Computed values

Formula & Symmetry & Method & Result \\
\hline
cubic CaSnB12 & Fm-3m, cubic & r2SCAN & second-order elastic constant C11 426 GPa; second-order elastic constant C12 20.3 GPa; second-order elastic constant C44 43.5 GPa \\
monoclinic Zn7Al3 & C2/m, monoclinic & r2SCAN & second-order elastic constant C11 128 GPa; second-order elastic constant C12 48.7 GPa; second-order elastic constant C13 92.8 GPa; second-order elastic constant C22 170 GPa; second-order elastic constant C23 45.9 GPa; second-order elastic constant C33 121 GPa \\
orthorhombic AuScGeS3 & Cmcm, orthorhombic & r2SCAN & second-order elastic constant C44 15.8 GPa; second-order elastic constant C55 28.2 GPa; second-order elastic constant C66 33.8 GPa \\
orthorhombic Sb2Se3 & Pnma & r²SCAN+rVV10 & second-order elastic constant C11 22.7 GPa; second-order elastic constant C12 15.5 GPa; second-order elastic constant C13 10.1 GPa; second-order elastic constant C22 83.2 GPa; second-order elastic constant C23 18.8 GPa; second-order elastic constant C33 24.4 GPa \\
Y6GeP2Se3 & C2/m & r2SCAN & second-order elastic constant C11 180 GPa; second-order elastic constant C12 28.6 GPa; second-order elastic constant C13 33.5 GPa; second-order elastic constant C22 153 GPa; second-order elastic constant C23 65.3 GPa; second-order elastic constant C33 144 GPa \\
monoclinic Ca(N2H4)2(BH4)2 & C2/m, monoclinic & r²SCAN+rVV10 & second-order elastic constant C11 36.2 GPa; second-order elastic constant C12 11.9 GPa; second-order elastic constant C13 10.6 GPa; second-order elastic constant C22 41.6 GPa; second-order elastic constant C23 16.3 GPa; second-order elastic constant C33 33.1 GPa \\
orthorhombic CrMnAlB2 & Amm2, orthorhombic & r2SCAN & second-order elastic constant C11 368 GPa; second-order elastic constant C12 70.1 GPa; second-order elastic constant C13 87.4 GPa; second-order elastic constant C22 421 GPa; second-order elastic constant C23 68.6 GPa; second-order elastic constant C33 339 GPa \\
orthorhombic YPd2Au3 & Imm2, orthorhombic & r2SCAN & second-order elastic constant C44 62.9 GPa; second-order elastic constant C55 62.9 GPa; second-order elastic constant C66 30.3 GPa \\
La4CoAu2 & C2/m & r2SCAN & second-order elastic constant C46 -2.4 GPa \\
tetragonal Ba2Zn4InSi3 & P-4m2, tetragonal & r2SCAN & second-order elastic constant C11 102 GPa; second-order elastic constant C12 38.7 GPa; second-order elastic constant C13 41.1 GPa; second-order elastic constant C33 109 GPa; second-order elastic constant C44 41.0 GPa; second-order elastic constant C66 44.7 GPa \\
tetragonal Sc2FeAl4Si2 & I4/mmm, tetragonal & r2SCAN & second-order elastic constant C11 180 GPa; second-order elastic constant C12 59.2 GPa; second-order elastic constant C13 59.4 GPa; second-order elastic constant C33 214 GPa; second-order elastic constant C44 60.5 GPa; second-order elastic constant C66 71.5 GPa \\
La3YN4 & P2/c & r2SCAN & second-order elastic constant C11 247 GPa; second-order elastic constant C12 85.7 GPa; second-order elastic constant C13 83.9 GPa; second-order elastic constant C22 232 GPa; second-order elastic constant C23 75.7 GPa; second-order elastic constant C33 237 GPa \\
triclinic C9H12O5 & P-1, triclinic & r²SCAN+rVV10 & second-order elastic constant C44 4.8 GPa; second-order elastic constant C55 6.7 GPa; second-order elastic constant C66 9.7 GPa; second-order elastic constant C14 0.0 GPa; second-order elastic constant C15 1.1 GPa; second-order elastic constant C16 0.5 GPa \\
tetragonal CaAg2InS4 & I-42m, tetragonal & r2SCAN & second-order elastic constant C11 120 GPa; second-order elastic constant C12 63.1 GPa; second-order elastic constant C13 22.5 GPa; second-order elastic constant C33 80.1 GPa; second-order elastic constant C44 6.3 GPa; second-order elastic constant C66 16.9 GPa \\
monoclinic CuBF4 & P21/c, monoclinic & r2SCAN & second-order elastic constant C11 27.7 GPa; second-order elastic constant C12 12.4 GPa; second-order elastic constant C13 11.7 GPa; second-order elastic constant C22 32.2 GPa; second-order elastic constant C23 11.9 GPa; second-order elastic constant C33 39.7 GPa \\
orthorhombic YCo2RhSi2 & Imma, orthorhombic & r2SCAN & second-order elastic constant C44 128 GPa; second-order elastic constant C55 114 GPa; second-order elastic constant C66 102 GPa \\
Sr2CaRhO6 & P21/c & r2SCAN & second-order elastic constant C44 58.1 GPa; second-order elastic constant C55 49.9 GPa; second-order elastic constant C66 71.1 GPa; second-order elastic constant C15 -3.5 GPa; second-order elastic constant C25 4.9 GPa; second-order elastic constant C35 -6.9 GPa \\
triclinic C13H14Cl2SiZr & P-1, triclinic & r²SCAN+rVV10 & second-order elastic constant C24 0.2 GPa; second-order elastic constant C25 2.6 GPa; second-order elastic constant C26 -0.4 GPa; second-order elastic constant C34 1.0 GPa; second-order elastic constant C35 4.7 GPa; second-order elastic constant C36 -1.2 GPa \\
triclinic C16H30N4O2S2 & P-1, triclinic & r²SCAN+rVV10 & second-order elastic constant C45 2.5 GPa; second-order elastic constant C46 -0.6 GPa; second-order elastic constant C56 -1.1 GPa \\
trigonal BaCaPt2Zn2 & P-3m1, trigonal & r2SCAN & second-order elastic constant C11 120 GPa; second-order elastic constant C12 72.3 GPa; second-order elastic constant C13 48.7 GPa; second-order elastic constant C33 60.8 GPa; second-order elastic constant C44 27.4 GPa; second-order elastic constant C14 0.7 GPa \\
monoclinic AgAlP2Se6 & C2, monoclinic & r²SCAN+rVV10 & second-order elastic constant C11 101 GPa; second-order elastic constant C12 39.1 GPa; second-order elastic constant C13 5.7 GPa; second-order elastic constant C22 102 GPa; second-order elastic constant C23 6.7 GPa; second-order elastic constant C33 33.8 GPa \\
BaCaRh2Ge2 & P4mm & r²SCAN+rVV10 & second-order elastic constant C11 128 GPa; second-order elastic constant C12 46.5 GPa; second-order elastic constant C13 24.9 GPa; second-order elastic constant C33 26.2 GPa; second-order elastic constant C44 23.9 GPa; second-order elastic constant C66 70.2 GPa \\
rhombohedral VMnCo4Si2 & R-3m, rhombohedral & r2SCAN & second-order elastic constant C11 417 GPa; second-order elastic constant C12 149 GPa; second-order elastic constant C13 126 GPa; second-order elastic constant C33 450 GPa; second-order elastic constant C44 103 GPa; second-order elastic constant C14 -33.0 GPa \\
triclinic C15H15NO2 & P-1, triclinic & r²SCAN+rVV10 & second-order elastic constant C11 17.5 GPa; second-order elastic constant C12 5.8 GPa; second-order elastic constant C13 10.5 GPa; second-order elastic constant C22 29.8 GPa; second-order elastic constant C23 12.4 GPa; second-order elastic constant C33 24.6 GPa \\